Calculated properties

According to Monte Carlo on r2SCAN's valleys, Na$_{3}$AlP$_{2}$ (space group Ibam, #72) (bands: r2scan, direction: fastest, kelvin: 300, field: 100, length: 50) (remark: with couplings borrowed from higher states) has a μ$_{e}$ along the field (Monte Carlo) of 53 cm² V⁻¹ s⁻¹.